DFT results

[Boltzmann equation in r2SCAN, with Ge's mass set to 28.1] Mg2GeO4 (Fd-3m), temperature: 300, mass of: Ge, mass: 28.1: average lattice thermal conductivity at 300 K (BTE, r2SCAN) with the atomic mass of one element changed = 42.43 W/(m·K), largest eigenvalue of κ_lat (r2SCAN, phonon BTE, T = 300 K, one element's mass altered) = 42.43 W/(m·K), lattice thermal conductivity along the least conductive direction at 300 K (BTE, r2SCAN, one element's atomic mass modified) = 42.43 W/(m·K), κL,max/κL,min at 300 K (r²SCAN, BTE, mass of one element modified) = 1.00, isotopically pure average lattice thermal conductivity at 300 K (r2SCAN, BTE, one element's mass changed) = 44.40 W/(m·K), mean relative phonon linewidth at 300 K (BTE, r2SCAN, one element's mass changed) = 0.71 %
[PET-OMAD-S (machine-learned potential)] AgCu2Al (P4/mmm): lowest optical phonon frequency at Γ (imaginary shown as negative) = 97.53 cm-1
[r²SCAN] orthorhombic Cd2InSr (Amm2, orthorhombic): highest Γ-point phonon frequency without LO–TO splitting = 142 cm-1, min. optical phonon freq. = 47 cm-1, Sr vibrational wavenumber (in phase with its own images) = 99.3 cm-1
[r²SCAN] monoclinic AlK3O3 (C2/m, monoclinic): heat of formation = -2.17 eV atom⁻¹
[r2SCAN + SOC] orthorhombic AsInSe (Pnma, orthorhombic) (remark: The undoped crystal's own electrons and holes change the coefficient by 10 μV/K or more up to 10¹⁸ per cm³ at 900 K, and the second set's often at heavier doping and lower temperature too. Those values hang on the gap, and on giving electrons and holes the same relaxation time. r2SCAN usually makes a gap too narrow. HSE06 gives these bands a gap of 1.22 eV): undoped thermopower S at 600 K with relaxation time inversely proportional to the DOS = -772 μV K⁻¹, undoped thermopower S at 900 K with relaxation time inversely proportional to the DOS = -532 μV K⁻¹
[r²SCAN] tetragonal ordered BeGe0.5Si0.5N2 (I-4, tetragonal), (110) surface, outermost layer BeGeN2, subsurface BeSiN2, from the bulk band edges: surface ionization potential (IP) = 6.71 eV
[r²SCAN] Zr6CoZn2 (P-62m): net spin moment = 0.00 Bohr magnetons per atom
[rev-vdW-DF2] monoclinic ordered W0.5Mo0.5S0.5Se1.5 (P21/m, monoclinic), freestanding sheet, 1-layer-thick film (remark: doubtful): surface ionization potential (IP) = 5.71 eV
[r2SCAN+D3(BJ)] rhombohedral AsCdISr (R-3m, rhombohedral), freestanding sheet, 2-layer stack: electron effective mass m* = 0.11 m0
[PET-OMat-S (machine-learned potential)] tetragonal NiTa (P4/nmm, tetragonal): heat of formation = -0.24 eV atom⁻¹
[MS0] CaRh6As4 (P-6m2), Si substituting for As (9-fold site), 1 in 12: D(E) averaged from about 0.4 eV below to about 0.4 eV above EF = 0.438 states/eV per atom
[r2SCAN+rVV10] Cu2MgSiS4(010) on top of Ca2Si(001): W_sep = 1.05 J m⁻², shortest distance across the interface = 2.18 Å, interfacial dipole energy = 1.59 eV
[r²SCAN] triclinic Ag9NO11Si2 (P1, triclinic): band-gap shift per unit pressure = 16.1 meV/GPa, calculated volumetric deformation potential of the energy gap = -1.09 eV, calculated logarithmic volume derivative of the minimum direct bandgap = -0.96 eV, bulk modulus = 67.6 GPa
[HSE06] MgScTi (P3m1): lowest optical phonon frequency at Γ (imaginary shown as negative) = 101.0 cm-1
[r²SCAN] tetragonal TiYZn2 (P4/mmm, tetragonal): interband part of Im ε(ω) at a photon energy of 3 eV = 14, interband part of Im ε(ω) at a photon energy of 5 eV = 6.1
[r²SCAN] orthorhombic GaMg2MnN4 (Pmn21, orthorhombic): DOS effective mass md* of the conduction band = 2.1 m0, effective density of states in the conduction band at 300 K = 7.6e+19 cm⁻³, energy distance to the next-lowest conduction band with the same spin orientation = 0.00 eV, opposite-spin CB edge relative to the overall CB minimum = 0.75 eV, hole effective mass = 1.6 m0, density-of-states mass md* for holes = 1.2 m0